DFT results

Within r²SCAN, Sc₆Ni₂In [Immm] (temperature: 600, phases: crystal) is found to have a volume of the crystal at 600 K, by ab initio dynamics of 20.93 Å³ per atom.